{"formula": "K4CeAc3S8", "sg": "R-3m", "xc": "r2SCAN+rVV10", "opposite-spin valence band edge below the VBM [eV]": 1.95, "E_CBM(opposite spin) − E_CBM [eV]": 0.11}
{"formula": "PaTiCl6", "sg": "C2/m, #12", "xc": "r2SCAN+U+rVV10", "opposite-spin valence band edge below the VBM [eV]": 2.97, "E_CBM(opposite spin) − E_CBM [eV]": 0.47}
{"formula": "RbCaCrCl6", "sg": "P-31c, #163", "xc": "r2SCAN+U+rVV10", "opposite-spin valence band edge below the VBM [eV]": 0.28, "E_CBM(opposite spin) − E_CBM [eV]": 1.32}
{"formula": "EuCrF6", "sg": "Fm-3m, #225", "xc": "r2SCAN+U", "opposite-spin valence band edge below the VBM [eV]": 2.20, "E_CBM(opposite spin) − E_CBM [eV]": 3.82}
{"formula": "Ce2Hf2O5Se2", "sg": "I4/mmm, #139", "xc": "DFT-r2SCAN", "opposite-spin valence band edge below the VBM [eV]": 1.52, "E_CBM(opposite spin) − E_CBM [eV]": 0.17}
{"formula": "C30H16Cl2CuN4O4", "sg": "P-1, #2", "xc": "r2SCAN+rVV10", "opposite-spin valence band edge below the VBM [eV]": 0.30, "E_CBM(opposite spin) − E_CBM [eV]": 0.01}
{"formula": "MgAl2VO6", "sg": "P1", "xc": "r2SCAN+U", "opposite-spin valence band edge below the VBM [eV]": 1.38, "E_CBM(opposite spin) − E_CBM [eV]": 0.77}
{"formula": "C4H10Cl2N2NiO2", "sg": "P21/c, #14", "xc": "r2SCAN+rVV10", "opposite-spin valence band edge below the VBM [eV]": 0.05, "E_CBM(opposite spin) − E_CBM [eV]": 1.81}
{"formula": "CuNi2(PO4)2", "sg": "P21/c", "xc": "r2SCAN+U", "opposite-spin valence band edge below the VBM [eV]": 0.21, "E_CBM(opposite spin) − E_CBM [eV]": 1.60}
{"formula": "C11H10Cl2N2NiO", "sg": "P-1, #2", "xc": "r2SCAN+rVV10", "opposite-spin valence band edge below the VBM [eV]": 0.10, "E_CBM(opposite spin) − E_CBM [eV]": 0.53}
{"formula": "KMnInF6", "sg": "P-31c, #163", "xc": "r2SCAN+U", "opposite-spin valence band edge below the VBM [eV]": 2.93, "E_CBM(opposite spin) − E_CBM [eV]": 0.21}
{"formula": "AuIrF6", "sg": "P-1, #2", "xc": "DFT-r2SCAN", "opposite-spin valence band edge below the VBM [eV]": 0.10, "E_CBM(opposite spin) − E_CBM [eV]": 1.87}
{"formula": "Sr2HgUS5", "sg": "Cmc21", "xc": "r2SCAN+rVV10", "opposite-spin valence band edge below the VBM [eV]": 1.09, "E_CBM(opposite spin) − E_CBM [eV]": 0.46}
{"formula": "Rb3Sr(PO4)2", "sg": "C2/m", "xc": "DFT-r2SCAN", "opposite-spin valence band edge below the VBM [eV]": 0.22, "E_CBM(opposite spin) − E_CBM [eV]": 5.01}
{"formula": "CsNiIrBr6", "sg": "P312, #149", "xc": "r2SCAN+U+rVV10", "opposite-spin valence band edge below the VBM [eV]": 0.01, "E_CBM(opposite spin) − E_CBM [eV]": 0.23}
{"formula": "K2Cu(CO3)2", "sg": "Fdd2, #43", "xc": "r2SCAN+U", "opposite-spin valence band edge below the VBM [eV]": 0.09, "E_CBM(opposite spin) − E_CBM [eV]": 2.81}